First-principles data

- rhombohedral ZnMg₅O₆ in R32, In atom occupying a Zn lattice site, site fraction 1/4: DFT-r2SCAN substitutional energy 2.18 eV
- BiInSb6Te12 in P1, Cd substituting for Sb (site 4 of 6), 1 in 12: DFT (LDA) (remark: doubtful: it includes the strain energy of another functional's geometry) substitutional energy -0.07 eV
- TiWMoAl9 in Fmm2, Si substituting for Al (next to 8 Al, 1 Mo, 1 Ti and 2 W), 1 in 27: PET-MAD-S 1.6 (machine-learned potential) substitutional energy 0.51 eV
- Mg3WPt12 in P4/mmm, Ca substituting for Mg (site 1 of 2), 1 in 6: DFT-HSE06 substitutional energy 0.28 eV
- triclinic LiHFeAsO₅ in P1̄, Br atom occupying an O lattice site (site 4 of 5), site fraction 1/20: r2SCAN+rVV10 (remark: not the ground state; doubtful: it includes the strain energy of another functional's geometry) substitutional energy 3.01 eV
- SnSi3 in P3m1, Ge substituting for Sn (site 2 of 2), 1 in 8: TM (remark: doubtful: it includes the strain energy of another functional's geometry) substitutional energy -0.39 eV
- cubic Ni₄MnSc in F4̄3m, Cu atom occupying a Ni lattice site, site fraction 1/16: DFT (LDA) (remark: doubtful: it includes the strain energy of another functional's geometry) substitutional energy 0.34 eV
- Ga6Al2NP7 in R3m, Se substituting for P (site 3 of 7), 1 in 21: r2SCAN+D4 substitutional energy 0.50 eV
- trigonal V₃TiC₂P₂ in P3m1, As atom occupying a P lattice site (next to 3 Ti and 3 V), site fraction 1/8: DFT-r2SCAN substitutional energy 0.63 eV
- triclinic ZnCdTe₂ in P1, Cu atom occupying a Zn lattice site (site 1 of 3), site fraction 1/6: TM (remark: doubtful: it includes the strain energy of another functional's geometry) substitutional energy 1.20 eV
- tetragonal Al₁₀Cu₄Ru in I4/mmm, Cd atom occupying an Al lattice site (site 1 of 3), site fraction 1/20: PET-OMAD-S (machine-learned potential) substitutional energy 0.70 eV
- LuTlS2 in R-3m, Cd substituting for Tl, 1 in 7: DFT-HSE06 (remark: doubtful: it includes the strain energy of another functional's geometry) substitutional energy 1.28 eV